According to SevenNet-l3i5 (machine-learned potential), GaVCGe [No. 160] (remark: doubtful: it relaxed to a cell whose proportions differ from the given one's by over 8%) has a unit-cell volume (hexagonal axes, Z = 3) of 171.9 Å³.